DFT results

## VPb2O4 (space group I4/mmm, tetragonal)
PBEsol+DMFT results
Sommerfeld coefficient γ: 35.672 mJ/(mol K²)

## amorphous 74ZnO·15MgO·11ZrO2
r²SCAN+rVV10 results
remark: a learned potential made the glass
vibrational entropy at 300 K: 2.67 k_B per atom
ZPE: 60.4 meV atom⁻¹

## AlBa2 (space group I4/mmm, tetragonal)
r²SCAN+rVV10 results
energy above the ground-state hull: 62 meV atom⁻¹
energy of cohesion: 2.85 eV/atom
Fermi-level density of states: 0.60 per eV per atom
unenhanced Sommerfeld coefficient γ: 4.26 mJ/(mol K²)
density: 3.73 g/cc

## BeNa2F4 (space group Fddd, orthorhombic), element: Na
a learned potential, harmonic, on a structure that the potential relaxed and DFT didn't results
upper-to-lower edge frequency ratio of the lowest phonon band gap (machine-learning potential, 1 if no gap): 1.07
zero-point vibrational energy (ZPVE) from a machine-learning interatomic potential: 61.7 meV atom⁻¹
vibrational entropy at 298 K from a machine-learning potential: 158.2 J/(mol K)
MLIP-predicted mean sodium phonon frequency: 197 cm-1
rms displacement of Na along one axis at 298 K from a machine-learned potential: 0.123 angstrom

## Ga2La2Ge (space group Cmcm, orthorhombic)
DFT (r2SCAN) results
energy above the ground-state hull: 10 meV atom⁻¹
energy of cohesion: 4.35 eV/atom
Fermi-level density of states: 0.39 per eV per atom
unenhanced Sommerfeld coefficient γ: 4.60 mJ/(mol K²)
density: 6.50 g/cc

## β-Zr2O9P2
DFT (r2SCAN) results
Cv(50 K): 27 J/(mol K)
Cv(100 K): 87 J/(mol K)
Cv(200 K): 168 J/(mol K)
Cv(298 K): 214 J/(mol K)
Cv(600 K): 281 J/(mol K)
Cv(1000 K): 307 J/(mol K)

## CsCaCO3F (space group P-62m, hexagonal)
DFT (r2SCAN) results
lattice vibrational entropy at 50 K: 18.2 J/(mol K)
lattice vibrational entropy at 100 K: 57.4 J/(mol K)
lattice vibrational entropy at 200 K: 123.9 J/(mol K)
lattice vibrational entropy at 298 K: 172.2 J/(mol K)
lattice vibrational entropy at 600 K: 270.9 J/(mol K)
lattice vibrational entropy at 1000 K: 352.1 J/(mol K)

## Ru2SiP (space group P4/mmm)
PBEsol+DMFT results
Sommerfeld coefficient γ: 5.188 mJ/(mol K²)

## amorphous Ti59Zr24Co17
DFT (r2SCAN) results
remark: a learned potential made the glass
vibrational entropy at 300 K: 4.09 k_B per atom
ZPE: 30.7 meV atom⁻¹

## Mg3Zn2Ga4 (space group C2/m)
DFT (r2SCAN) results
energy above the ground-state hull: 35 meV atom⁻¹
energy of cohesion: 2.28 eV/atom
Fermi-level density of states: 0.25 per eV per atom
unenhanced Sommerfeld coefficient γ: 5.40 mJ/(mol K²)
density: 4.97 g/cc

## AlB2-type NbB2 (space group P6/mmm)
DFT (r2SCAN) results
energy above the ground-state hull: 0.0 meV atom⁻¹
energy of cohesion: 7.03 eV/atom
Fermi-level density of states: 0.33 per eV per atom
unenhanced Sommerfeld coefficient γ: 2.34 mJ/(mol K²)
density: 6.87 g/cc
expt.: cohesive energy 7.05 eV per atom (hexagonal, atomization energy from thermochemical data at 298 K), Sommerfeld coefficient 2.331 mJ/(mol K²), density 7 g/cm³ (ε, hexagonal, theoretical density from lattice)

## Ti2Ge (space group I4/mcm, tetragonal), double counting: fixed, bands: r2scan, kelvin: 600
r²SCAN+DMFT at 600 K with a fixed double counting results
share of the density of states projected onto magnetic ions at the poorer gap edge in dynamical mean-field theory (0 if there is no gap or a wide band sets it): 0.00 %
electronic heat capacity coefficient by DMFT: 3.57 mJ/(mol K²)

## RbNaIn4 (space group P6/mmm)
DFT (r2SCAN) results
energy above the ground-state hull: 19 meV atom⁻¹
energy of cohesion: 2.16 eV/atom
Fermi-level density of states: 0.31 per eV per atom
unenhanced Sommerfeld coefficient γ: 4.38 mJ/(mol K²)
density: 4.88 g/cc

## Ni7GeSb2 (space group I4/mmm)
DFT (r2SCAN) results
energy above the ground-state hull: 78 meV atom⁻¹
energy of cohesion: 4.28 eV/atom
Fermi-level density of states: 0.29 per eV per atom
unenhanced Sommerfeld coefficient γ: 6.9 mJ/(mol K²)
density: 8.82 g/cc
formation energy E_f calculated with spin–orbit coupling (SOC): -0.120 eV/atom

## Sr2CoHfO6 (space group P4/mmm)
r²SCAN+U results
energy above the ground-state hull: 73 meV atom⁻¹
Fermi-level density of states: 0.08 per eV per atom
unenhanced Sommerfeld coefficient γ: 1.8 mJ/(mol K²)
density: 6.64 g/cc
formation energy E_f calculated with spin–orbit coupling (SOC): -2.770 eV/atom

## MnNiS4 (space group C2/m, monoclinic)
r²SCAN+rVV10 results
lattice vibrational entropy at 50 K: 9.0 J/(mol K)
lattice vibrational entropy at 100 K: 34.8 J/(mol K)
lattice vibrational entropy at 200 K: 96.0 J/(mol K)
lattice vibrational entropy at 298 K: 145.2 J/(mol K)
lattice vibrational entropy at 600 K: 242.4 J/(mol K)
lattice vibrational entropy at 1000 K: 317.4 J/(mol K)

## SnAu2Na2 (space group C2/c, monoclinic), temperature: 300
PET-MAD, anharmonic (SCPH), at 300 K, on a structure that the potential relaxed and DFT didn't results
MLIP-based SCPH volume V at T = 300 K: 24.05 Å^3/atom
vibrational entropy at 300 K by SCPH in a learned potential: 226.5 J/(mol K)

## SnV2TaS8 (space group P2/m, monoclinic)
PBEsol+DMFT results
Sommerfeld coefficient γ: 72.68 mJ/(mol K²)

## Pt5Fe4Mo (space group P4/mmm, tetragonal)
DFT (r2SCAN) results
energy above the ground-state hull: 9 meV atom⁻¹
energy of cohesion: 5.60 eV/atom
Fermi-level density of states: 0.58 per eV per atom
unenhanced Sommerfeld coefficient γ: 13.6 mJ/(mol K²)
density: 15.18 g/cc
formation energy E_f calculated with spin–orbit coupling (SOC): -0.322 eV/atom

## Ga4Yb (space group C2/m, monoclinic)
DFT (r2SCAN) results
energy above the ground-state hull: 0.0 meV atom⁻¹
energy of cohesion: 3.10 eV/atom
Fermi-level density of states: 0.24 per eV per atom
unenhanced Sommerfeld coefficient γ: 2.80 mJ/(mol K²)
density: 7.76 g/cc
formation energy E_f calculated with spin–orbit coupling (SOC): -0.417 eV/atom

## Sc2Ru3Ga2 (space group C2/m)
DFT (r2SCAN) results
energy above the ground-state hull: 62 meV atom⁻¹
energy of cohesion: 5.18 eV/atom
Fermi-level density of states: 0.26 per eV per atom
unenhanced Sommerfeld coefficient γ: 4.34 mJ/(mol K²)
density: 8.09 g/cc

## xilingolite (Bi2Pb3S6)
r²SCAN+rVV10 results
Cv(50 K): 122 J/(mol K)
Cv(100 K): 200 J/(mol K)
Cv(200 K): 250 J/(mol K)
Cv(298 K): 263 J/(mol K)
Cv(600 K): 272 J/(mol K)
Cv(1000 K): 273 J/(mol K)

## ordered Mg0.5Cd0.5Te (space group P3m1, trigonal)
r²SCAN+rVV10 results
Cv(50 K): 22.8 J/(mol K)
Cv(100 K): 36.6 J/(mol K)
Cv(200 K): 45.4 J/(mol K)
Cv(298 K): 47.8 J/(mol K)
Cv(600 K): 49.4 J/(mol K)
Cv(1000 K): 49.6 J/(mol K)

## CuInSTe (space group I212121)
DFT-PBEsol results
softest optical mode frequency at q = 0 (negative if unstable): 56.29 cm-1
coefficient of linear expansion at 300 K averaged over the three principal axes: 7.078 ppm/K
mean Gruneisen parameter ⟨γ⟩ (300 K): 0.822
heat capacity at constant pressure (300 K): 95.04 J/(mol K)
entropy at 298.15 K: 155.68 J/(mol K)

## MoVAlO6 (space group P4_2nm, tetragonal)
r²SCAN+U results
Cv(50 K): 12.6 J/(mol K)
Cv(100 K): 46.8 J/(mol K)
Cv(200 K): 118.8 J/(mol K)
Cv(298 K): 160.2 J/(mol K)
Cv(600 K): 204.3 J/(mol K)
Cv(1000 K): 216.9 J/(mol K)

## Bi5GaLa8 (space group I-4, tetragonal)
r²SCAN+rVV10 results
energy above the ground-state hull: 19 meV atom⁻¹
energy of cohesion: 4.58 eV/atom
Fermi-level density of states: 0.73 per eV per atom
unenhanced Sommerfeld coefficient γ: 23.9 mJ/(mol K²)
density: 7.88 g/cc
formation energy E_f calculated with spin–orbit coupling (SOC): -1.023 eV/atom

## Zn6ScY5 (space group Cmmm, orthorhombic)
DFT (r2SCAN) results
energy above the ground-state hull: 8 meV atom⁻¹
energy of cohesion: 3.17 eV/atom
Fermi-level density of states: 0.88 per eV per atom
unenhanced Sommerfeld coefficient γ: 24.8 mJ/(mol K²)
density: 5.56 g/cc

## RhTi4C2Se (space group P-6m2, hexagonal)
DFT (r2SCAN) results
energy above the ground-state hull: 106 meV atom⁻¹
energy of cohesion: 6.21 eV/atom
Fermi-level density of states: 0.30 per eV per atom
unenhanced Sommerfeld coefficient γ: 5.60 mJ/(mol K²)
density: 6.33 g/cc

## Ru6Nb5Sc (space group P2/m, monoclinic)
DFT (r2SCAN) results
energy above the ground-state hull: 51 meV atom⁻¹
energy of cohesion: 6.52 eV/atom
Fermi-level density of states: 0.80 per eV per atom
unenhanced Sommerfeld coefficient γ: 22.7 mJ/(mol K²)
density: 9.78 g/cc

## Au3Fr (space group C2/m, monoclinic)
DFT (r2SCAN) results
energy above the ground-state hull: 0.0 meV atom⁻¹
Fermi-level density of states: 0.31 per eV per atom
unenhanced Sommerfeld coefficient γ: 2.96 mJ/(mol K²)
density: 10.57 g/cc
formation energy E_f calculated with spin–orbit coupling (SOC): -0.240 eV/atom

## amorphous 55.8SnO2·23.2ZnO·15.8SiO2·5.3In2O3
r²SCAN+rVV10 results
remark: a learned potential made the glass
vibrational entropy at 300 K: 2.36 k_B per atom
ZPE: 71.9 meV atom⁻¹

## VZnEu2O2S2 (space group P3m1, trigonal)
DFT (r2SCAN) results
energy above the ground-state hull: 222 meV atom⁻¹
energy of cohesion: 4.84 eV/atom
Fermi-level density of states: 0.33 per eV per atom
unenhanced Sommerfeld coefficient γ: 6.24 mJ/(mol K²)
density: 5.81 g/cc